First-principles data

[r²SCAN] Pd4Pt2Zn [C2/m]: avg. Bader charge (Pd) = -0.05 e, avg. Bader charge (Pt) = -0.21 e, avg. Bader charge (Zn) = 0.63 e
[r²SCAN+rVV10] C7H5AlCl2O2 [P-1]: avg. Bader charge (Al) = 2.53 e, avg. Bader charge (H) = 0.08 e, avg. Bader charge (C) = 0.22 e, avg. Bader charge (O) = -1.41 e, avg. Bader charge (Cl) = -0.82 e
[r²SCAN] LiAsF6·H2O [Imma]: avg. Bader charge (Li) = 0.92 e, avg. Bader charge (H) = 0.63 e, avg. Bader charge (As) = 3.28 e, avg. Bader charge (O) = -1.24 e, avg. Bader charge (F) = -0.70 e
[r²SCAN] Al4GaNi2 [R-3m]: avg. Bader charge (Ni) = -3.08 e, avg. Bader charge (Ga) = -0.35 e, avg. Bader charge (Al) = 1.63 e
[r²SCAN] AuBa4Pt3 [Pmm2]: avg. Bader charge (Ba) = 1.24 e, avg. Bader charge (Pt) = -1.31 e, avg. Bader charge (Au) = -1.02 e
[r²SCAN+rVV10] RaSr2Te3 [P-3m1]: avg. Bader charge (Ra) = 1.43 e, avg. Bader charge (Sr) = 1.49 e, avg. Bader charge (Te) = -1.47 e
[r²SCAN] AlPtRhTi [I-4m2]: avg. Bader charge (Ti) = 1.53 e, avg. Bader charge (Rh) = -1.32 e, avg. Bader charge (Pt) = -2.03 e, avg. Bader charge (Al) = 1.81 e
[r²SCAN+U] As6Fe7O24 [P-1]: avg. Bader charge (Fe) = 1.81 e, avg. Bader charge (As) = 2.87 e, avg. Bader charge (O) = -1.25 e
[r²SCAN] Hf3Rh2Ta [P4/mmm]: avg. Bader charge (Hf) = 1.31 e, avg. Bader charge (Ta) = -0.74 e, avg. Bader charge (Rh) = -1.59 e
[r²SCAN] Ba2Cu5Pd5 [Pmmm]: avg. Bader charge (Ba) = 1.24 e, avg. Bader charge (Pd) = -0.47 e, avg. Bader charge (Cu) = -0.02 e
[r²SCAN+rVV10] Br4KNbO [C2]: avg. Bader charge (K) = 0.84 e, avg. Bader charge (Nb) = 2.43 e, avg. Bader charge (O) = -1.05 e, avg. Bader charge (Br) = -0.56 e
[r²SCAN] BaGaMg [Pnma]: avg. Bader charge (Ba) = 1.06 e, avg. Bader charge (Mg) = 1.15 e, avg. Bader charge (Ga) = -2.21 e
[r²SCAN] CoPt8W2 [C2/m]: avg. Bader charge (W) = 1.24 e, avg. Bader charge (Co) = 0.71 e, avg. Bader charge (Pt) = -0.40 e
[r²SCAN+U] Bi2InMnO6 [P1]: avg. Bader charge (Bi) = 1.91 e, avg. Bader charge (Mn) = 1.83 e, avg. Bader charge (In) = 1.95 e, avg. Bader charge (O) = -1.27 e
[r²SCAN] Ga2Ti3Zn2 [Cmmm]: avg. Bader charge (Ti) = 1.02 e, avg. Bader charge (Zn) = -0.61 e, avg. Bader charge (Ga) = -0.92 e
[r²SCAN] Hf2InN [R-3m]: avg. Bader charge (Hf) = 1.47 e, avg. Bader charge (In) = -0.91 e, avg. Bader charge (N) = -2.02 e
[r²SCAN+rVV10] CoPtTe4 [P2/m]: avg. Bader charge (Co) = 0.14 e, avg. Bader charge (Pt) = -0.47 e, avg. Bader charge (Te) = 0.08 e
[r²SCAN] gamma-CK2O3: avg. Bader charge (K) = 0.87 e, avg. Bader charge (C) = 2.31 e, avg. Bader charge (O) = -1.35 e
[r²SCAN] Cu2NiS3 [Imm2]: avg. Bader charge (Cu) = 0.64 e, avg. Bader charge (Ni) = 0.70 e, avg. Bader charge (S) = -0.66 e
[r²SCAN] aragonite-type AmBO3: avg. Bader charge (Am) = 2.19 e, avg. Bader charge (B) = 2.39 e, avg. Bader charge (O) = -1.53 e
[r²SCAN] Au4CaIn2Zn [R-3m]: avg. Bader charge (Ca) = 1.45 e, avg. Bader charge (Au) = -0.82 e, avg. Bader charge (Zn) = 0.62 e, avg. Bader charge (In) = 0.61 e
[r²SCAN] cubic Laves phase Rh2Y: avg. Bader charge (Y) = 1.66 e, avg. Bader charge (Rh) = -0.83 e
[r²SCAN+U] Bi2GaNiO6 [R3]: avg. Bader charge (Bi) = 2.04 e, avg. Bader charge (Ni) = 1.35 e, avg. Bader charge (Ga) = 1.98 e, avg. Bader charge (O) = -1.24 e
[r²SCAN] La2(CN2)3 [C2/m]: avg. Bader charge (La) = 2.18 e, avg. Bader charge (C) = 1.76 e, avg. Bader charge (N) = -1.60 e